{"compound": "Rh₅Sc₂Sb", "space_group": "Pbam, No. 55", "method": "DFT-r2SCAN", "unit cell volume (16 atoms) [Å³]": 248.8, "volume per atom [Å³]": 15.55}
{"compound": "SiC", "space_group": "Cm", "method": "PET-OMat-S (machine-learned potential)", "unit cell volume (Z = 10) [Å³]": 224.2}
{"compound": "Al2NP", "space_group": "R3m", "method": "DFT-PBEsol", "unit cell volume (hexagonal axes) [Å³]": 179.3, "number of formula units Z": 3, "volume per atom [Å³]": 14.94}
{"compound": "Ba3AlAs3", "space_group": "Cmce", "method": "r²SCAN+rVV10", "unit cell volume [Å³]": 1815, "number of atoms in the cell": 56, "volume per atom [Å³]": 32.41}